DFT results

We ran DFT (r2SCAN) on Ag3Au (I4/mmm) and found that its convex hull distance ΔE<sub>hull</sub> is 0.0 meV/atom, its crystal binding energy relative to isolated atoms is 3.07 eV/atom, its total DOS at the Fermi energy is 0.25 per eV per atom, its bare Sommerfeld coefficient is 2.36 mJ/(mol K²), its crystal density is 12.47 g cm⁻³ and its formation energy with SOC is -0.056 eV/atom.
When Mg2Zr7 (P-31m) is calculated with DFT (r2SCAN), the convex hull distance ΔE<sub>hull</sub> is 109 meV/atom, the crystal binding energy relative to isolated atoms is 4.71 eV/atom, the total DOS at the Fermi energy is 0.88 per eV per atom, the bare Sommerfeld coefficient is 18.81 mJ/(mol K²) and the crystal density is 5.41 g cm⁻³.
When orthorhombic Bi<sub>2</sub>CuAlS<sub>5</sub> (Cmc2<sub>1</sub>) is calculated with PET-MAD, harmonic, at constant volume, on a structure that the potential relaxed and DFT didn't, the harmonic heat capacity at 298 K by a learned potential is 205.2 J/(mol K).
When Ni<sub>3</sub>Sn<sub>4</sub> with 6 of 12 Sn atoms replaced by Pb is calculated with DFT (r2SCAN) (remark: it fails the test of stability), the (V<sub>compound</sub> − V<sub>elements</sub>)/V<sub>elements</sub> is -10.8 %, the formation enthalpy is -0.0650 eV/atom and the decomposition energy (compound minus competing phases) is 0.12 eV/atom.
When tetragonal In<sub>2</sub>S<sub>2</sub>Te (I4<sub>1</sub>md) is calculated with DFT (r2SCAN), the lowest ω<sub>opt</sub>(Γ) (< 0 if imaginary) is 34.67 1/cm, the mean coefficient of linear thermal expansion at room temperature is 8.045 ppm/K, the heat-capacity-weighted average of the mode Grüneisen parameters at room temperature is 0.378, the C<sub>p</sub>(300 K) is 116.70 J/(mol K) and the S(298.15 K) is 195.30 J/(mol K).
We ran DFT (r2SCAN) on tetragonal ZrNiAs<sub>2</sub> (P4/nmm) and found that its convex hull distance ΔE<sub>hull</sub> is 27 meV/atom, its crystal binding energy relative to isolated atoms is 4.82 eV/atom, its total DOS at the Fermi energy is 0.32 per eV per atom, its bare Sommerfeld coefficient is 3.00 mJ/(mol K²) and its crystal density is 7.65 g cm⁻³.
We ran DFT (r2SCAN) on HfPtGa5 (P4/mmm) and found that its convex hull distance ΔE<sub>hull</sub> is 79 meV/atom, its crystal binding energy relative to isolated atoms is 4.17 eV/atom, its total DOS at the Fermi energy is 0.36 per eV per atom, its bare Sommerfeld coefficient is 5.88 mJ/(mol K²), its crystal density is 9.97 g cm⁻³ and its formation energy with SOC is -0.418 eV/atom.
We ran DFT (r2SCAN) on tetragonal ScMg<sub>2</sub>Au (P4mm) and found that its convex hull distance ΔE<sub>hull</sub> is 86 meV/atom, its crystal binding energy relative to isolated atoms is 3.13 eV/atom, its total DOS at the Fermi energy is 0.41 per eV per atom, its bare Sommerfeld coefficient is 3.84 mJ/(mol K²), its crystal density is 5.90 g cm⁻³ and its formation energy with SOC is -0.430 eV/atom.
When orthorhombic V<sub>4</sub>RuRh<sub>3</sub> (Pmc2<sub>1</sub>) is calculated with DFT (r2SCAN), the convex hull distance ΔE<sub>hull</sub> is 1 meV/atom, the crystal binding energy relative to isolated atoms is 5.58 eV/atom, the total DOS at the Fermi energy is 0.57 per eV per atom, the bare Sommerfeld coefficient is 10.80 mJ/(mol K²) and the crystal density is 9.43 g cm⁻³.
When Sc5Pd2Bi (I4/mcm) is calculated with DFT (r2SCAN), the convex hull distance ΔE<sub>hull</sub> is 35 meV/atom, the crystal binding energy relative to isolated atoms is 4.52 eV/atom, the total DOS at the Fermi energy is 0.64 per eV per atom, the bare Sommerfeld coefficient is 12.08 mJ/(mol K²), the crystal density is 6.23 g cm⁻³ and the formation energy with SOC is -0.675 eV/atom.
We ran DFT (r2SCAN) on tetragonal Zr<sub>5</sub>Zn<sub>2</sub>Sb (I4/mcm) and found that its convex hull distance ΔE<sub>hull</sub> is 51 meV/atom, its crystal binding energy relative to isolated atoms is 4.66 eV/atom, its total DOS at the Fermi energy is 0.68 per eV per atom, its bare Sommerfeld coefficient is 12.80 mJ/(mol K²), its crystal density is 7.01 g cm⁻³ and its formation energy with SOC is -0.418 eV/atom.
When tetragonal yttrium nickel borocarbide (YNi<sub>2</sub>B<sub>2</sub>C) (I4/mmm) is calculated with DFT (r2SCAN), the convex hull distance ΔE<sub>hull</sub> is 0.0 meV/atom, the crystal binding energy relative to isolated atoms is 6.13 eV/atom, the total DOS at the Fermi energy is 0.55 per eV per atom, the bare Sommerfeld coefficient is 7.74 mJ/(mol K²) and the crystal density is 6.18 g cm⁻³. Experimentally, it has a Sommerfeld coefficient of 19.74 mJ/(mol K²) (single crystal, normal state, from 8 T data, relaxation calorimetry).
We ran DFT (r2SCAN) on monoclinic Pr<sub>4</sub>Mg<sub>7</sub>Ge<sub>6</sub> (C2/m) and found that its convex hull distance ΔE<sub>hull</sub> is 0.0 meV/atom, its total DOS at the Fermi energy is 0.42 per eV per atom, its bare Sommerfeld coefficient is 16.8 mJ/(mol K²) and its crystal density is 4.92 g cm⁻³.
When monoclinic PtNiSe<sub>4</sub> (C2/m) (in the unit cell of PtNiS<sub>4</sub>) is calculated with PBEsol+DMFT, the coefficient of the T-linear term in the electronic heat capacity is 6.960 mJ/(mol K²).
We ran DFT (r2SCAN) on CaPd4Au8 (I4/mmm) and found that its convex hull distance ΔE<sub>hull</sub> is 32 meV/atom, its crystal binding energy relative to isolated atoms is 3.79 eV/atom, its total DOS at the Fermi energy is 0.34 per eV per atom, its bare Sommerfeld coefficient is 10.4 mJ/(mol K²), its crystal density is 14.36 g cm⁻³ and its formation energy with SOC is -0.259 eV/atom.
When orthorhombic Cu<sub>3</sub>VS<sub>2</sub>Te<sub>2</sub> (Cmm2) is calculated with DFT (PBEsol), the lowest ω<sub>opt</sub>(Γ) (< 0 if imaginary) is 63.91 1/cm, the mean coefficient of linear thermal expansion at room temperature is 10.62 ppm/K, the heat-capacity-weighted average of the mode Grüneisen parameters at room temperature is 0.773, the C<sub>p</sub>(300 K) is 184.08 J/(mol K) and the S(298.15 K) is 259.04 J/(mol K).